Computed values

With r2SCAN+rVV10, we obtain for the (010) surface of Sr3IrC in Cmcm a surface energy per unit area of 0.40 J/m².
With DFT-PBEsol, we obtain for the (110) surface of HfCo2Si in P4/mmm (3.9 Å film) a surface energy per unit area of 1.93 J/m².